DFT results

Crystal; Space group; Theory; Result
MgMnIn4Se8; R3m, No. 160; r²SCAN+rVV10; "hull distance 15 meV per atom; cohesive energy of the solid 3.50 eV per atom; N(E_F) 0.018 per eV per atom; unrenormalised electronic heat capacity coefficient 0.6 mJ/(mol K²); calculated density 5.44 g/cm3"
Zr5Zn4; P63/mcm, No. 193; r²SCAN; "hull distance 55 meV per atom; cohesive energy of the solid 4.05 eV per atom; N(E_F) 0.68 per eV per atom; unrenormalised electronic heat capacity coefficient 14.40 mJ/(mol K²); calculated density 6.92 g/cm3"
Sc2Pt2Zn; Immm, No. 71; r²SCAN; "hull distance 46 meV per atom; cohesive energy of the solid 5.27 eV per atom; N(E_F) 0.68 per eV per atom; unrenormalised electronic heat capacity coefficient 8.05 mJ/(mol K²); calculated density 10.06 g/cm3; spin-orbit-corrected formation energy per atom -1.080 eV per atom"
CuSnO(AsO4); C2/c, No. 15; r²SCAN; "hull distance 92 meV per atom; cohesive energy of the solid 4.32 eV per atom; N(E_F) 0.11 per eV per atom; unrenormalised electronic heat capacity coefficient 2.00 mJ/(mol K²); calculated density 5.30 g/cm3; spin-orbit-corrected formation energy per atom -1.290 eV per atom"
SrCa2Zn3; P4/mmm; r²SCAN; "hull distance 42 meV per atom; cohesive energy of the solid 1.93 eV per atom; N(E_F) 0.68 per eV per atom; unrenormalised electronic heat capacity coefficient 9.66 mJ/(mol K²); calculated density 3.88 g/cm3"
Ti4Co5Al; P4/mmm, No. 123; r²SCAN; "hull distance 43 meV per atom; cohesive energy of the solid 5.04 eV per atom; N(E_F) 0.48 per eV per atom; unrenormalised electronic heat capacity coefficient 11.2 mJ/(mol K²); calculated density 6.57 g/cm3"
SrRh3Sn2; P6/mmm, No. 191; r²SCAN; "hull distance 0.0 meV per atom; cohesive energy of the solid 4.71 eV per atom; N(E_F) 0.34 per eV per atom; unrenormalised electronic heat capacity coefficient 4.80 mJ/(mol K²); calculated density 8.62 g/cm3; spin-orbit-corrected formation energy per atom -0.600 eV per atom"
Ba6PS3Cl2; C2/m, No. 12; r²SCAN+rVV10; "hull distance 3 meV per atom; cohesive energy of the solid 4.68 eV per atom; N(E_F) 0.23 per eV per atom; unrenormalised electronic heat capacity coefficient 6.6 mJ/(mol K²); calculated density 4.31 g/cm3"
Pt2VGa; P4/mmm, No. 123; r²SCAN; "hull distance 70 meV per atom; cohesive energy of the solid 5.34 eV per atom; N(E_F) 0.34 per eV per atom; unrenormalised electronic heat capacity coefficient 3.24 mJ/(mol K²); calculated density 14.51 g/cm3; spin-orbit-corrected formation energy per atom -0.599 eV per atom"
Nb12PdGa3; Pmmm, No. 47; r²SCAN; "hull distance 39 meV per atom; cohesive energy of the solid 5.84 eV per atom; N(E_F) 1.29 per eV per atom; unrenormalised electronic heat capacity coefficient 48.8 mJ/(mol K²); calculated density 8.62 g/cm3"
Mg5Ag3; I4/mmm, No. 139; r²SCAN; "hull distance 21 meV per atom; cohesive energy of the solid 2.30 eV per atom; N(E_F) 0.24 per eV per atom; unrenormalised electronic heat capacity coefficient 4.64 mJ/(mol K²); calculated density 4.90 g/cm3"
Mg2Pd2AgZn5; P4/mbm, No. 127; r²SCAN; "hull distance 70 meV per atom; cohesive energy of the solid 2.50 eV per atom; N(E_F) 0.29 per eV per atom; unrenormalised electronic heat capacity coefficient 6.9 mJ/(mol K²); calculated density 7.22 g/cm3"
Cu2Se3S; Pm, No. 6; r²SCAN; "hull distance 34 meV per atom; cohesive energy of the solid 3.19 eV per atom; N(E_F) 0.46 per eV per atom; unrenormalised electronic heat capacity coefficient 6.48 mJ/(mol K²); calculated density 5.84 g/cm3"
La3GaN; Imma, No. 74; r²SCAN+rVV10; "hull distance 0.0 meV per atom; cohesive energy of the solid 5.08 eV per atom; N(E_F) 0.47 per eV per atom; unrenormalised electronic heat capacity coefficient 5.60 mJ/(mol K²); calculated density 6.48 g/cm3"
Ca2Ni3Ge2; C2/m, No. 12; r²SCAN; "hull distance 70 meV per atom; cohesive energy of the solid 4.14 eV per atom; N(E_F) 0.45 per eV per atom; unrenormalised electronic heat capacity coefficient 7.35 mJ/(mol K²); calculated density 5.40 g/cm3"
LaPd2SnP; P4/nmm; r²SCAN; "hull distance 60 meV per atom; cohesive energy of the solid 4.76 eV per atom; N(E_F) 0.38 per eV per atom; unrenormalised electronic heat capacity coefficient 4.50 mJ/(mol K²); calculated density 8.32 g/cm3; spin-orbit-corrected formation energy per atom -1.004 eV per atom"
Sr2PdZn3Sn4; P-4m2, No. 115; r²SCAN; "hull distance 43 meV per atom; cohesive energy of the solid 2.98 eV per atom; N(E_F) 0.35 per eV per atom; unrenormalised electronic heat capacity coefficient 8.3 mJ/(mol K²); calculated density 6.58 g/cm3; spin-orbit-corrected formation energy per atom -0.468 eV per atom"
Cs3Ag2MnBr9; P-3m1, No. 164; r²SCAN+U+rVV10; "hull distance 16 meV per atom; N(E_F) 0.27 per eV per atom; unrenormalised electronic heat capacity coefficient 9.6 mJ/(mol K²); calculated density 4.97 g/cm3"
LaNiAgAl5; Imm2, No. 44; r²SCAN; "hull distance 51 meV per atom; cohesive energy of the solid 4.12 eV per atom; N(E_F) 0.29 per eV per atom; unrenormalised electronic heat capacity coefficient 5.52 mJ/(mol K²); calculated density 5.02 g/cm3"
Ti2Nb6Mo; P-1, No. 2; r²SCAN; "hull distance 37 meV per atom; cohesive energy of the solid 5.95 eV per atom; N(E_F) 1.23 per eV per atom; unrenormalised electronic heat capacity coefficient 26.10 mJ/(mol K²); calculated density 7.90 g/cm3"
Ag4CuTe3Se8; C2/m, No. 12; r²SCAN; "hull distance 76 meV per atom; cohesive energy of the solid 2.66 eV per atom; N(E_F) 0.50 per eV per atom; unrenormalised electronic heat capacity coefficient 18.7 mJ/(mol K²); calculated density 6.73 g/cm3; spin-orbit-corrected formation energy per atom -0.012 eV per atom"
La2ZnAl; Pmm2; r²SCAN; "hull distance 37 meV per atom; cohesive energy of the solid 3.59 eV per atom; N(E_F) 0.76 per eV per atom; unrenormalised electronic heat capacity coefficient 7.16 mJ/(mol K²); calculated density 5.88 g/cm3"
La2MgSb2; P4/mbm, No. 127; r²SCAN+rVV10; "hull distance 110 meV per atom; cohesive energy of the solid 4.28 eV per atom; N(E_F) 0.14 per eV per atom; unrenormalised electronic heat capacity coefficient 1.60 mJ/(mol K²); calculated density 6.00 g/cm3; spin-orbit-corrected formation energy per atom -1.108 eV per atom"
Nb3V3Rh2; Pmm2, No. 25; r²SCAN; "hull distance 69 meV per atom; cohesive energy of the solid 5.80 eV per atom; N(E_F) 0.60 per eV per atom; unrenormalised electronic heat capacity coefficient 11.44 mJ/(mol K²); calculated density 8.65 g/cm3"
ZrCo2Pt; P4/mmm, No. 123; r²SCAN; "hull distance 151 meV per atom; cohesive energy of the solid 5.66 eV per atom; N(E_F) 0.53 per eV per atom; unrenormalised electronic heat capacity coefficient 5.00 mJ/(mol K²); calculated density 11.77 g/cm3; spin-orbit-corrected formation energy per atom -0.447 eV per atom"
Ca2NiIr3Sn4; P-4m2, No. 115; r²SCAN; "hull distance 65 meV per atom; cohesive energy of the solid 4.78 eV per atom; N(E_F) 0.58 per eV per atom; unrenormalised electronic heat capacity coefficient 13.6 mJ/(mol K²); calculated density 9.31 g/cm3; spin-orbit-corrected formation energy per atom -0.441 eV per atom"
Ca2Ag3InGa4; P-4m2, No. 115; r²SCAN; "hull distance 67 meV per atom; cohesive energy of the solid 2.97 eV per atom; N(E_F) 0.40 per eV per atom; unrenormalised electronic heat capacity coefficient 9.5 mJ/(mol K²); calculated density 6.28 g/cm3"
Sc5HfZr2; Pbam, No. 55; r²SCAN; "hull distance 85 meV per atom; cohesive energy of the solid 4.66 eV per atom; N(E_F) 1.34 per eV per atom; unrenormalised electronic heat capacity coefficient 25.36 mJ/(mol K²); calculated density 5.10 g/cm3; spin-orbit-corrected formation energy per atom 0.071 eV per atom"
La4PSe3; Cmmm, No. 65; r²SCAN+rVV10; "hull distance 2 meV per atom; cohesive energy of the solid 5.78 eV per atom; N(E_F) 0.47 per eV per atom; unrenormalised electronic heat capacity coefficient 8.88 mJ/(mol K²); calculated density 6.10 g/cm3"
LiBa2Ag3Sb4; P-4m2, No. 115; r²SCAN+rVV10; "hull distance 5 meV per atom; cohesive energy of the solid 3.35 eV per atom; N(E_F) 0.31 per eV per atom; unrenormalised electronic heat capacity coefficient 7.4 mJ/(mol K²); calculated density 6.79 g/cm3; spin-orbit-corrected formation energy per atom -0.674 eV per atom"
Zr3Pd2; P4/mbm, No. 127; r²SCAN; "hull distance 55 meV per atom; cohesive energy of the solid 5.57 eV per atom; N(E_F) 0.89 per eV per atom; unrenormalised electronic heat capacity coefficient 10.45 mJ/(mol K²); calculated density 8.16 g/cm3"
Ag2FeSn3Se8; R-3m, No. 166; r²SCAN; "hull distance 12 meV per atom; cohesive energy of the solid 3.25 eV per atom; N(E_F) 0.08 per eV per atom; unrenormalised electronic heat capacity coefficient 2.7 mJ/(mol K²); calculated density 5.94 g/cm3; spin-orbit-corrected formation energy per atom -0.351 eV per atom"